Compound & Space group & Theory & Remark & Result \\
\hline
monoclinic TbNbO₄ & C2/c, no. 15 & DFT-PBEsol & - & cell volume (Z = 4) 293.5 Å³; volume per atom 12.23 Å³ \\
Na2CoS2 & Ibam & DFT-HSE06 & doubtful: it relaxed to a cell whose proportions differ from the given one's by over 8% & cell volume (20 atoms) 422.1 Å³; volume per atom 21.10 Å³ \\